Cr₂EuO₄ (P2₁/m) by r2SCAN+U => total magnetic moment per atom 0.00 Bohr magnetons per atom
Be₈Cu₄Pd₃ (I4/mmm) by DFT (r2SCAN) => total magnetic moment per atom 0.00 Bohr magnetons per atom
AlAsF₆ (R-3) by DFT (r2SCAN) => average volume per atom 12.3 Å³ per atom
IrLaSi₃ (I4mm) by DFT (PBE) => bulk elastic modulus 123 GPa